Simulation summary

compound, space group, theory, volume of the conventional unit cell [Å³], number of formula units Z
MgIrNi2C, "P4/mmm, no. 123", PET-OMat-S (machine-learned potential), 60.21, 1